Computed values

| crystal | symmetry | functional | result |
|---|---|---|---|
| Ba-Sr-In-Al compound BaSr₄InAl₅ | P6̄m2 | r2SCAN | plasma frequency 2.45 eV; root mean square (RMS) electron velocity on the Fermi surface 3.49 ×10⁵ m/s; figure of merit ρ0λ 31.5 ×10⁻¹⁶ Ω m²; smallest principal plasma frequency 2.35 eV; largest intraband plasma frequency 2.64 eV; ρλ along the most favorable axis 31.5 ×10⁻¹⁶ Ω m² |
| rock salt europium(II) selenide | - | r²SCAN+rVV10 | plasma frequency 1.00 eV; root mean square (RMS) electron velocity on the Fermi surface 2.11 ×10⁵ m/s; figure of merit ρ0λ 118 ×10⁻¹⁶ Ω m²; transport spin polarization Pt 96 % |
| Sc-Co-Ga compound Sc₂Co₂Ga₃ | C2/m | r2SCAN | plasma frequency 3.18 eV; root mean square (RMS) electron velocity on the Fermi surface 3.57 ×10⁵ m/s; figure of merit ρ0λ 18.9 ×10⁻¹⁶ Ω m²; smallest principal plasma frequency 2.71 eV; largest intraband plasma frequency 3.64 eV; ρλ along the most favorable axis 15.1 ×10⁻¹⁶ Ω m² |
| lanthanum magnesium copper silicide (LaMgCu₂Si₂) | P3̄m1 | r2SCAN | plasma frequency 4.35 eV; root mean square (RMS) electron velocity on the Fermi surface 5.91 ×10⁵ m/s; figure of merit ρ0λ 16.6 ×10⁻¹⁶ Ω m² |
| Ba-Sr-La-Ir compound BaSr₂LaIr | P4/mmm | r2SCAN | plasma frequency 2.31 eV; root mean square (RMS) electron velocity on the Fermi surface 3.34 ×10⁵ m/s; figure of merit ρ0λ 33.1 ×10⁻¹⁶ Ω m²; smallest principal plasma frequency 2.18 eV; largest intraband plasma frequency 2.55 eV; ρλ along the most favorable axis 27.7 ×10⁻¹⁶ Ω m² |
| Th-Be compound ThBe₁₃ | Fm3̄c | r2SCAN | plasma frequency 4.41 eV; root mean square (RMS) electron velocity on the Fermi surface 6.60 ×10⁵ m/s; figure of merit ρ0λ 17.4 ×10⁻¹⁶ Ω m² |
| Ti-Co-Pd-Al compound TiCoPdAl | F4̄3m | r2SCAN | plasma frequency 2.41 eV; root mean square (RMS) electron velocity on the Fermi surface 2.80 ×10⁵ m/s; figure of merit ρ0λ 26.0 ×10⁻¹⁶ Ω m² |
| Ca-Au-Sn compound Ca₂Au₅Sn | I4mm | r2SCAN | plasma frequency 5.15 eV; root mean square (RMS) electron velocity on the Fermi surface 7.49 ×10⁵ m/s; figure of merit ρ0λ 15.1 ×10⁻¹⁶ Ω m²; smallest principal plasma frequency 4.08 eV; largest intraband plasma frequency 5.61 eV; ρλ along the most favorable axis 13.1 ×10⁻¹⁶ Ω m² |
| Fe2Rh3Zn | P4/mmm | r2SCAN | plasma frequency 4.85 eV; root mean square (RMS) electron velocity on the Fermi surface 7.56 ×10⁵ m/s; figure of merit ρ0λ 20.0 ×10⁻¹⁶ Ω m²; smallest principal plasma frequency 4.30 eV; largest intraband plasma frequency 5.10 eV; ρλ along the most favorable axis 17.2 ×10⁻¹⁶ Ω m² |
| scandium cobalt boride (ScCo₂B₂) | I4/mmm | r2SCAN | plasma frequency 5.15 eV; root mean square (RMS) electron velocity on the Fermi surface 5.35 ×10⁵ m/s; figure of merit ρ0λ 10.2 ×10⁻¹⁶ Ω m²; smallest principal plasma frequency 4.54 eV; largest intraband plasma frequency 6.21 eV; ρλ along the most favorable axis 7.53 ×10⁻¹⁶ Ω m² |
| MoRh4Ir | Cmmm | r2SCAN | plasma frequency 5.57 eV; root mean square (RMS) electron velocity on the Fermi surface 4.70 ×10⁵ m/s; figure of merit ρ0λ 8.19 ×10⁻¹⁶ Ω m²; smallest principal plasma frequency 4.76 eV; largest intraband plasma frequency 6.16 eV; ρλ along the most favorable axis 6.79 ×10⁻¹⁶ Ω m² |
| Nb-Mn compound NbMn | Pm3̄m | r2SCAN | plasma frequency 5.19 eV; root mean square (RMS) electron velocity on the Fermi surface 7.04 ×10⁵ m/s; figure of merit ρ0λ 13.0 ×10⁻¹⁶ Ω m² |
| Dy3Pt2Ga9 | Immm | r2SCAN | plasma frequency 3.94 eV; root mean square (RMS) electron velocity on the Fermi surface 6.19 ×10⁵ m/s; figure of merit ρ0λ 21.2 ×10⁻¹⁶ Ω m²; smallest principal plasma frequency 2.77 eV; largest intraband plasma frequency 4.53 eV; ρλ along the most favorable axis 16.2 ×10⁻¹⁶ Ω m² |
| Sr-Pd-In compound Sr₄Pd₂In₃ | C2/m | r2SCAN | plasma frequency 2.96 eV; root mean square (RMS) electron velocity on the Fermi surface 4.76 ×10⁵ m/s; figure of merit ρ0λ 29.5 ×10⁻¹⁶ Ω m²; smallest principal plasma frequency 2.39 eV; largest intraband plasma frequency 3.72 eV; ρλ along the most favorable axis 19.6 ×10⁻¹⁶ Ω m² |
| copper nickel iodide (CuNiI₄) | C2 | r²SCAN+U+rVV10 | plasma frequency 2.07 eV; root mean square (RMS) electron velocity on the Fermi surface 2.66 ×10⁵ m/s; figure of merit ρ0λ 34.0 ×10⁻¹⁶ Ω m²; smallest principal plasma frequency 1.88 eV; largest intraband plasma frequency 2.17 eV; ρλ along the most favorable axis 31.9 ×10⁻¹⁶ Ω m² |
| Ag-Au-Al compound Ag₂Au₅Al | Pbam | r2SCAN | plasma frequency 6.54 eV; root mean square (RMS) electron velocity on the Fermi surface 10.2 ×10⁵ m/s; figure of merit ρ0λ 12.3 ×10⁻¹⁶ Ω m²; smallest principal plasma frequency 5.99 eV; largest intraband plasma frequency 7.18 eV; ρλ along the most favorable axis 10.7 ×10⁻¹⁶ Ω m² |
| AlCu₄GaScTi | P4/mmm | r2SCAN | plasma frequency 4.30 eV; root mean square (RMS) electron velocity on the Fermi surface 6.31 ×10⁵ m/s; figure of merit ρ0λ 17.1 ×10⁻¹⁶ Ω m²; smallest principal plasma frequency 4.29 eV; largest intraband plasma frequency 4.34 eV; ρλ along the most favorable axis 17.0 ×10⁻¹⁶ Ω m² |
| La-Au-Zn compound LaAu₆Zn₆ | Immm | r2SCAN | plasma frequency 4.69 eV; root mean square (RMS) electron velocity on the Fermi surface 7.18 ×10⁵ m/s; figure of merit ρ0λ 17.1 ×10⁻¹⁶ Ω m²; smallest principal plasma frequency 4.12 eV; largest intraband plasma frequency 5.56 eV; ρλ along the most favorable axis 13.0 ×10⁻¹⁶ Ω m² |
| Hf-Zr-Co compound Hf₂ZrCo₃ | Cmmm | r2SCAN | plasma frequency 4.46 eV; root mean square (RMS) electron velocity on the Fermi surface 5.38 ×10⁵ m/s; figure of merit ρ0λ 13.9 ×10⁻¹⁶ Ω m²; smallest principal plasma frequency 4.19 eV; largest intraband plasma frequency 4.67 eV; ρλ along the most favorable axis 13.0 ×10⁻¹⁶ Ω m² |
| PdRh2Se4 | C2/m | r2SCAN | plasma frequency 3.22 eV; root mean square (RMS) electron velocity on the Fermi surface 3.82 ×10⁵ m/s; figure of merit ρ0λ 19.7 ×10⁻¹⁶ Ω m²; smallest principal plasma frequency 2.67 eV; largest intraband plasma frequency 3.59 eV; ρλ along the most favorable axis 16.4 ×10⁻¹⁶ Ω m² |
| Ac3Cu2CmO8 | P4mm | r²SCAN+U | plasma frequency 0.85 eV; root mean square (RMS) electron velocity on the Fermi surface 1.37 ×10⁵ m/s; figure of merit ρ0λ 134 ×10⁻¹⁶ Ω m²; smallest principal plasma frequency 0.02 eV; largest intraband plasma frequency 1.04 eV; ρλ along the most favorable axis 89.5 ×10⁻¹⁶ Ω m² |
| Hf-Ti-Bi compound HfTiBi₄ | I422 | r²SCAN+rVV10 | plasma frequency 2.41 eV; root mean square (RMS) electron velocity on the Fermi surface 4.19 ×10⁵ m/s; figure of merit ρ0λ 37.6 ×10⁻¹⁶ Ω m²; smallest principal plasma frequency 2.06 eV; largest intraband plasma frequency 2.98 eV; ρλ along the most favorable axis 25.2 ×10⁻¹⁶ Ω m² |
| C₂PSiV₄ | P6̄m2 | r2SCAN | plasma frequency 4.15 eV; root mean square (RMS) electron velocity on the Fermi surface 3.59 ×10⁵ m/s; figure of merit ρ0λ 11.3 ×10⁻¹⁶ Ω m²; smallest principal plasma frequency 3.84 eV; largest intraband plasma frequency 4.71 eV; ρλ along the most favorable axis 9.65 ×10⁻¹⁶ Ω m² |
| Zr-Ru-Rh compound Zr₄Ru₃Rh | Pmmm | r2SCAN | plasma frequency 4.54 eV; root mean square (RMS) electron velocity on the Fermi surface 5.18 ×10⁵ m/s; figure of merit ρ0λ 13.6 ×10⁻¹⁶ Ω m²; smallest principal plasma frequency 4.15 eV; largest intraband plasma frequency 4.87 eV; ρλ along the most favorable axis 12.0 ×10⁻¹⁶ Ω m² |
| Li-Ca-Zn compound Li₃CaZn₈ | P3m1 | r2SCAN | plasma frequency 4.16 eV; root mean square (RMS) electron velocity on the Fermi surface 5.80 ×10⁵ m/s; figure of merit ρ0λ 18.9 ×10⁻¹⁶ Ω m²; smallest principal plasma frequency 4.09 eV; largest intraband plasma frequency 4.31 eV; ρλ along the most favorable axis 17.8 ×10⁻¹⁶ Ω m² |
| potassium sodium magnesium fluoride (K₄NaMg₃F₁₂) | Im3̄m | r2SCAN | plasma frequency 0.94 eV; root mean square (RMS) electron velocity on the Fermi surface 0.89 ×10⁵ m/s; figure of merit ρ0λ 51.3 ×10⁻¹⁶ Ω m²; transport spin polarization Pt -100 % |
| Hf-Au-Zn compound HfAu₂Zn₈ | Immm | r2SCAN | plasma frequency 4.24 eV; root mean square (RMS) electron velocity on the Fermi surface 6.42 ×10⁵ m/s; figure of merit ρ0λ 19.8 ×10⁻¹⁶ Ω m²; smallest principal plasma frequency 3.25 eV; largest intraband plasma frequency 5.51 eV; ρλ along the most favorable axis 12.5 ×10⁻¹⁶ Ω m² |
| La4Ru2Zn | R-3m | r2SCAN | plasma frequency 2.65 eV; root mean square (RMS) electron velocity on the Fermi surface 3.14 ×10⁵ m/s; figure of merit ρ0λ 23.3 ×10⁻¹⁶ Ω m²; smallest principal plasma frequency 2.51 eV; largest intraband plasma frequency 2.92 eV; ρλ along the most favorable axis 18.4 ×10⁻¹⁶ Ω m² |
| CuAsF₆ (copper(I) hexafluoroarsenate) | Fm3̄m | r2SCAN | plasma frequency 0.66 eV; root mean square (RMS) electron velocity on the Fermi surface 1.51 ×10⁵ m/s; figure of merit ρ0λ 245 ×10⁻¹⁶ Ω m² |
| BiC₂Ti₄Zn | P6̄m2 | r2SCAN | plasma frequency 3.80 eV; root mean square (RMS) electron velocity on the Fermi surface 3.89 ×10⁵ m/s; figure of merit ρ0λ 14.6 ×10⁻¹⁶ Ω m²; smallest principal plasma frequency 1.91 eV; largest intraband plasma frequency 4.45 eV; ρλ along the most favorable axis 11.1 ×10⁻¹⁶ Ω m² |
| Fe-Rh compound Fe₃Rh | Immm | r2SCAN | plasma frequency 5.76 eV; root mean square (RMS) electron velocity on the Fermi surface 6.53 ×10⁵ m/s; figure of merit ρ0λ 11.7 ×10⁻¹⁶ Ω m²; smallest principal plasma frequency 5.50 eV; largest intraband plasma frequency 5.90 eV; ρλ along the most favorable axis 11.1 ×10⁻¹⁶ Ω m² |
| Ca-Pt-Tl compound CaPt₄Tl | F4̄3m | r2SCAN | plasma frequency 3.84 eV; root mean square (RMS) electron velocity on the Fermi surface 6.02 ×10⁵ m/s; figure of merit ρ0λ 20.5 ×10⁻¹⁶ Ω m² |